Simulation summary

1. Sr2Ru7O18 in P-1, 99Ru Mössbauer spectrum: r2SCAN site-averaged isomer shift δIS (rel. to Ru metal) -0.08 mm/s
2. Ru5 Ta3 in Cmmm, Mössbauer hyperfine parameters of 99Ru: r2SCAN site-averaged isomer shift δIS (rel. to Ru metal) -0.03 mm/s